Calculated properties

1. C₁₃H₂₄ClNO [P1̄]: HSE calculated direct band gap 5.20 eV, bandgap calculated with spin–orbit coupling (SOC) 5.19 eV
2. Sr₃Cu₃(PO₄)₄ [P2₁/c]: HSE calculated direct band gap 3.95 eV
3. Ca2(HF)2(AsF6)(HF2)2F [P4322]: HSE calculated direct band gap 8.00 eV, bandgap calculated with spin–orbit coupling (SOC) 8.00 eV
4. KLuMg₆Se₄S₄ [P3̄m1]: HSE calculated direct band gap 2.95 eV
5. rubidium iridium tantalum oxide (RbIrTaO₆) [P4₁22]: HSE calculated direct band gap 1.71 eV
6. lithium manganese chloride (Li₂MnCl₅) [Cm]: r²SCAN+U calculated direct band gap 1.45 eV
7. SrCaYBiO6 [P-1]: r²SCAN calculated direct band gap 2.96 eV, bandgap calculated with spin–orbit coupling (SOC) 2.79 eV
8. ReO3-type scandium trifluoride: B3LYP calculated direct band gap 9.30 eV
9. ZnAl₂GeN₄ [I4̄2m]: r²SCANh calculated direct band gap 4.19 eV, bandgap calculated with spin–orbit coupling (SOC) 4.18 eV, ρ 4.77 g/cm^3, energy relative to competing phases 12 meV per atom
10. Er(SeO₃)F [P2₁/c]: HSE (remark: 4f levels left out) calculated direct band gap 6.03 eV
11. La₄O₄SeS₂ [Amm2]: HSE calculated direct band gap 3.17 eV, bandgap calculated with spin–orbit coupling (SOC) 3.13 eV
12. orthorhombic PdS2 [Pbca], on the r2SCAN+rVV10 structure: mBJ calculated direct band gap 1.12 eV